Calculated properties

According to DFT (r2SCAN), Mn2CoPo (P4/nmm, #129) has a heat of formation of -0.1 eV/atom.
At the hybrid DFT (HSE06) level, Al5Ge (Cmmm, #65) (remark: doubtful: it includes the strain energy of another functional's geometry) shows a heat of formation of 0.1 eV/atom.
At the hybrid DFT (HSE06) level, AsTeSe2 (P1, #1) shows a heat of formation of -0.1 eV/atom.
According to DFT-PBEsol, rhombohedral BaBiO3 (R-3) has a heat of formation of -1.9 eV/atom.